First-principles data

1. Ag2CuAlSn (Fmm2): r2SCAN+D3(BJ) formation energy per atom 0.18 eV per atom
2. Ta2Re7 (P-3m1): sX-LDA theoretical E_gap 0.00 eV